DFT results

| Compound | Symmetry | Functional | Result |
|---|---|---|---|
| tetragonal AgAuBaGe₂ | I4̄m2 | DFT (r2SCAN) | energy above hull (E_hull) 26 meV/atom; atomization energy per atom 3.67 eV/atom; total DOS at the Fermi energy 0.34 per eV per atom; unrenormalized Sommerfeld coefficient γ0 4.05 mJ/(mol K²); ρ 8.54 g/cm^3; formation enthalpy with spin-orbit coupling -0.451 eV/atom |
| Tm6Mn23 | Fm-3m | DFT (r2SCAN) | energy above hull (E_hull) 0.0 meV/atom; total DOS at the Fermi energy 0.44 per eV per atom; unrenormalized Sommerfeld coefficient γ0 30.2 mJ/(mol K²); ρ 7.56 g/cm^3; total mag. moment w/o 4f contribution 34.78 μB per formula unit |